Compound; Symmetry; Case; Method; Lowest zone-centre optic mode frequency (negative when imaginary) [cm-1]
LiTiPdGa; F-43m; -; PET-OMAD-S+D3(BJ) (machine-learned potential); 196.7
Ti2W4CN5; P3m1, trigonal; -; PET-OMat-S (machine-learned potential); 55.67
Fe5Sn; Cmmm; on the lattice of Fe5Ge; PET-OMat-S (machine-learned potential); 105.7
IrAl5; Pmmm, orthorhombic; -; HISS; 112.4